Simulation summary

Within r2SCAN+rVV10, Sr2InTeSe5 in Cmc21 is found to have a crystal density of 5.31 g cm⁻³. Within r2SCAN+rVV10, Si3BC3S in P-3m1 is found to have a crystal density of 2.99 g cm⁻³, an energy relative to competing phases of 34 meV atom⁻¹ and an E_coh per atom of 6.21 eV atom⁻¹. Within r²SCAN, YGa3O6 in C2/c, no. 15 is found to have a crystal density of 5.68 g cm⁻³ and an E_coh per atom of 5.51 eV atom⁻¹. a-As50Se37Te13 was studied in r2SCAN+rVV10 (remark: a learned potential made the glass), where its mass per unit volume equals 4.700 g cm⁻³, its E equals 17.386 GPa, its ⟨CN⟩ equals 2.510, its average bond length d_avg equals 2.490 angstrom and its ΔEf equals 0.023 eV atom⁻¹. Ag2IrWO6 in R3, no. 146 was studied in r²SCAN, where its crystal density equals 8.43 g cm⁻³, its energy relative to competing phases equals 129 meV atom⁻¹, its E_coh per atom equals 4.93 eV atom⁻¹ and its electronic density of states at the Fermi level N(EF) equals 0.14 per eV per atom. ordered Mg0.5Cd0.5Ni2Ga in Cmmm, no. 65 was studied in r²SCAN, where its crystal density equals 8.202 g cm⁻³, its mean nearest-neighbour (NN) spacing equals 2.550 angstrom, its unit-cell edge length a equals 5.861 angstrom, its lattice parameter b equals 5.863 angstrom, its lattice parameter c equals 6.021 angstrom and its mean bond length between the Ni site and its 12 nearest neighbours equals 2.685 angstrom. Within HSE, Zn5HgO6 in C2/m is found to have a crystal density of 8.170 g cm⁻³, a mean nearest-neighbour (NN) spacing of 2.084 angstrom, a unit-cell edge length a of 5.399 angstrom, a lattice parameter b of 9.304 angstrom, a lattice parameter c of 5.377 angstrom and a β (conventional cell) of 110.2 degrees. TiCr2 in P4/nmm, no. 129 was studied in r²SCAN, where its crystal density equals 5.83 g cm⁻³, its energy relative to competing phases equals 59 meV atom⁻¹, its E_coh per atom equals 3.81 eV atom⁻¹ and its electronic density of states at the Fermi level N(EF) equals 0.56 per eV per atom. Cs2K4Zn2O5 in P42/mnm, no. 136 (without spin polarization) was studied in r2SCAN+rVV10, where its crystal density equals 3.90 g cm⁻³ and its E_coh per atom equals 3.23 eV atom⁻¹. TaSn3S5Se3 in Pm was studied in rVV10, where its crystal density equals 5.209 g cm⁻³, its mean nearest-neighbour (NN) spacing equals 2.588 angstrom, its unit-cell edge length a equals 5.966 angstrom, its lattice parameter b equals 3.734 angstrom, its lattice parameter c equals 13.37 angstrom and its β (conventional cell) equals 91.05 degrees. Within r²SCAN, RbBa2HfTaO7 in P4/mmm, no. 123 is found to have a crystal density of 7.35 g cm⁻³ and an E_coh per atom of 6.47 eV atom⁻¹. Within r²SCAN, Sc7Ge2N10 in P-3m1, no. 164 is found to have a crystal density of 4.55 g cm⁻³, an energy relative to competing phases of 124 meV atom⁻¹, an E_coh per atom of 5.93 eV atom⁻¹ and an electronic density of states at the Fermi level N(EF) of 0.25 per eV per atom. Within r²SCAN, jeppeite (potassium hexatitanate) in C2/m, no. 12 is found to have a crystal density of 3.57 g cm⁻³, an energy relative to competing phases of -21 meV atom⁻¹ and an E_coh per atom of 6.38 eV atom⁻¹. As measured, it has a density of 3.3 g/cm³ (single crystal, whisker). Al6ZrSn in Amm2 was studied in r²SCAN, where its crystal density equals 4.290 g cm⁻³, its mean nearest-neighbour (NN) spacing equals 2.805 angstrom, its unit-cell edge length a equals 4.975 angstrom, its lattice parameter b equals 5.836 angstrom, its lattice parameter c equals 9.913 angstrom and its mean bond length between the Al site and its 12 nearest neighbours equals 2.943 angstrom. Y2Ni2O5 in Pnma, no. 62 was studied in r2SCAN+U, where its crystal density equals 6.12 g cm⁻³ and its energy relative to competing phases equals 108 meV atom⁻¹. MgRu in P4/mmm (no spin) was studied in r²SCAN, where its crystal density equals 6.82 g cm⁻³, its E_coh per atom equals 3.75 eV atom⁻¹ and its electronic density of states at the Fermi level N(EF) equals 1.408 per eV per atom.